Computed values

Compound, Space group, System, Functional, Adsorption energy of O by HSE06+D4 [eV], Adsorption energy of S by HSE06+D4 [eV], Adsorption energy of O less that of S by HSE06+D4 [eV]
ordered Mg0.5Zn0.5S, P-4m2, (112) surface plane, the study of adsorption in HSE06+D4 (starting from r²SCAN+rVV10's structures), 1.55, 0.54, 1.017
ordered In0.875Al0.125P, F-43m, (110) surface plane, the study of adsorption in HSE06+D4 (starting from r²SCAN+rVV10's structures), 0.04, -0.17, 0.21